DFT results

Compound & Space group & System & Functional & Quadrupolar splitting for Au [mm/s] \\
\hline
Ba₃CaAu & Pm-3m, #221 & 197Au Mössbauer spectrum & DFT (r2SCAN) & 0.00 \\
MgAuIn & F-43m, #216 & 197Au Mössbauer spectrum & DFT (r2SCAN) & 0.00 \\